Computed values

Within r2SCAN, CaPt<sub>2</sub>As<sub>2</sub> in P4/nmm is found to have a ΔH<sub>f</sub> of -0.78 eV atom⁻¹.
LiGaSTe in Cc was studied in vdW-DF3-opt1, where its ΔH<sub>f</sub> equals -0.85 eV atom⁻¹.
Within r2SCAN, Ti<sub>4</sub>C<sub>3</sub> in I4/mmm is found to have a ΔH<sub>f</sub> of -0.92 eV atom⁻¹.
Within r2SCAN, CaScOsO<sub>6</sub> in P-31c is found to have a ΔH<sub>f</sub> of -2.33 eV atom⁻¹.
Within LAK, KAg<sub>3</sub>ZrS<sub>4</sub> in P-43m is found to have a ΔH<sub>f</sub> of -1.02 eV atom⁻¹.
Within MACE-MPA-0 (machine-learned potential), fluorite-type germania is found to have a ΔH<sub>f</sub> of -1.22 eV atom⁻¹. Experimentally, GeO2 (phase not stated) has a formation enthalpy of -538 kJ/mol, or -1.86 eV/atom (298 K).
CaPt2Al2 in P4/nmm was studied in r2SCAN, where its ΔH<sub>f</sub> equals -1.10 eV atom⁻¹.
CaMnCoP<sub>2</sub> in I-4m2 was studied in r2SCAN, where its ΔH<sub>f</sub> equals -0.82 eV atom⁻¹.
Within PBEsol, Eu2H3Br in P-3m1 is found to have a ΔH<sub>f</sub> of -1.08 eV atom⁻¹.
ordered SnS<sub>0.5</sub>Se<sub>1.25</sub>Te<sub>0.25</sub> in P3m1 was studied in rev-vdW-DF2, where its ΔH<sub>f</sub> equals -0.33 eV atom⁻¹.
Within r2SCAN, KPr(SeO<sub>4</sub>)<sub>2</sub> in P2<sub>1</sub>/c is found to have a ΔH<sub>f</sub> of -1.70 eV atom⁻¹.
Within PBEsol, ZrPtPdIn in F-43m is found to have a ΔH<sub>f</sub> of -0.80 eV atom⁻¹.
Na<sub>2</sub>Er(CO<sub>3</sub>)(PO<sub>4</sub>) in P2<sub>1</sub>/m was studied in PBE0, where its ΔH<sub>f</sub> equals -2.48 eV atom⁻¹.
Ga<sub>6</sub>Al in P4/mmm was studied in r2SCAN, where its ΔH<sub>f</sub> equals 0.12 eV atom⁻¹.
Within r2SCAN+rVV10, Ga3AlSbAs3 in R3m (no spin) is found to have a ΔH<sub>f</sub> of -0.38 eV atom⁻¹.
Li<sub>3</sub>U<sub>3</sub>VSe<sub>8</sub> in R-3m was studied in r2SCAN, where its ΔH<sub>f</sub> equals -1.49 eV atom⁻¹.
Within WC, NaGaSTe in Cc is found to have a ΔH<sub>f</sub> of -0.78 eV atom⁻¹.
Cu<sub>7</sub>Zn<sub>5</sub> in P-1 was studied in r2SCAN, where its ΔH<sub>f</sub> equals -0.09 eV atom⁻¹.
defect chalcopyrite cadmium aluminum selenide in I-4 was studied in RPA@r2SCAN, where its ΔH<sub>f</sub> equals -1.02 eV atom⁻¹.
Within r2SCAN+rVV10, Y2Ru3Ge5 in Ibam is found to have a ΔH<sub>f</sub> of -0.69 eV atom⁻¹.
Within r2SCAN, corrected for spin-orbit coupling, BaSn<sub>2</sub>S<sub>5</sub> in Pccn is found to have a ΔH<sub>f</sub> of -1.01 eV atom⁻¹.
Within r2SCAN, CmSi3N5 in P212121 is found to have a ΔH<sub>f</sub> of -1.40 eV atom⁻¹.
RbRh3S5 in C2/m was studied in r2SCAN, where its ΔH<sub>f</sub> equals -0.75 eV atom⁻¹.
Within r2SCAN+rVV10, Tm4PbPo4 in C2/m is found to have a ΔH<sub>f</sub> of -1.15 eV atom⁻¹.